Simulation summary

r2SCAN+rVV10 gives LiYCdBr6 (space group P-31c, no. 163) a conventional cell volume (Z = 2) of 514.8 Å³.